| Compound | Space group | Case | Method | Remark | Result |
|---|---|---|---|---|---|
| A15 V3Pd | - | - | r2SCAN meta-GGA | - | wavenumber shift per unit pressure of the highest-lying mode 2.5 cm-1/GPa; Gruneisen parameter of the highest phonon mode 1.52; elastic bulk modulus 183 GPa |
| Ba2LaBiO6 | C2/m | vacant O site (VO), Wyckoff site 4i, x = 0.27, y = 0, z = 0.19 | r2SCAN with HSE06 band edges | further charges may be stable | E_ZPL (hole capture, initial charge 0) 2.13 eV; mean phonon energy of the q → q + 1 hole-capture transition with q = 0 45 meV |